{"compound": "rhombohedral Fe₃MoHf₂", "space_group": "R-3m", "method": "r2SCAN", "largest spin moment within a sphere [μB]": 2.44}
{"compound": "Ruddlesden-Popper Ni₂K₃F₇", "method": "r²SCAN+U", "largest spin moment within a sphere [μB]": 1.73}